DFT results

r²SCAN gives a (010)-oriented monoclinic tantalum vanadium oxide Ta$_{3}$VO$_{8}$ surface in No. 8 (terminated by half a plane of Ta$_{3}$VO$_{8}$ over Ta$_{3}$VO$_{8}$) a mean specific surface energy of 1.05 J/m² and a tensile surface stress averaged over both faces and all in-plane directions of 0.6 N/m.

r²SCAN+rVV10 gives a (0001)-oriented rhombohedral Y$_{8}$Si$_{3}$AsTe$_{4}$ surface in No. 166 (terminated by half a plane of Te over 4 Y) a mean specific surface energy of 1.18 J/m² and a tensile surface stress averaged over both faces and all in-plane directions of 0.0 N/m.